Calculated properties

1. Cd0.25Mg0.75GeAs2 (space group I-42d), configurationally random alloy: HSE06 hybrid DFT theoretical E_g bowing factor 0.08 eV